Simulation summary

| compound | symmetry | system | theory | remark | magnetization M [Bohr magnetons per atom] | experiment |
|---|---|---|---|---|---|---|
| NiRhF6 | R-3 | - | DFT (LDA) | - | 0.36 | - |
| MnIrPt6 | I4/mmm | +1.2% biaxial strain in the (001) plane | DFT-PBEsol | - | 0.00 | - |
| Fe2 Ni1 Pt2 Rh3 | Pmm2 | in the unit cell of Fe2Co3Pt2Ni | r²SCAN-L | - | 1.08 | - |
| Gd1 O2 Rb1 | R-3m | - | DFT (r2SCAN) | - | 0.00 | - |
| F12 Na6 Pt1 | P-1 | - | DFT (r2SCAN) | - | 0.00 | - |
| La2Ru3Os | R-3m | - | DFT (r2SCAN) | - | 0.00 | - |
| α-Fe2O3 | R-3c | at 2.5 GPa | DFT (r2SCAN) | doubtful: the run may have ended in a false, metastable or unconverged electronic or spin state | 0.40 | Fe2O3 (α (hematite), R-3c) at ambient pressure: saturation moment per atom = 0.002 μB (in a saturating field, along perpendicular to [111], weak ferromagnetic moment of canted antiferromagnet) |
| Cr1 Hf2 Ni1 | P4/mmm | - | DFT (r2SCAN) | - | 0.38 | - |